Calculated properties

## Cu₂Sc₅ [C2/c, monoclinic], neutral Cuᵢ defect, 28-atom cell
r2SCAN meta-GGA results
greatest distance moved by any host atom: 0.517 Å

## VRbOBr₄ [C2, monoclinic], neutral Brᵢ defect, 28-atom cell
r2SCAN+D3(BJ) results
greatest distance moved by any host atom: 1.902 Å